{"formula": "LaS", "sg": "P6_3/mmc, hexagonal", "xc": "r²SCAN", "basal-plane resistivity due to electron-phonon scattering at 300 K [micro-ohm cm]": 53.47, "phonon-limited electrical resistivity ρ_c at 300 K [micro-ohm cm]": 26.93, "electron-phonon coupling constant λ": 0.447, "electronic mean free path ℓ at 300 K [nm]": 5.822, "experimental value": "LaS (NaCl type, Fm-3m): resistivity = 30 μΩ cm"}
{"formula": "TiZrN2", "sg": "P4/mmm, tetragonal", "case": "1 + 1 superlattice", "xc": "PBEsol", "remark": "doubtful", "basal-plane resistivity due to electron-phonon scattering at 300 K [micro-ohm cm]": 21.27, "electron-phonon coupling constant λ": 0.883}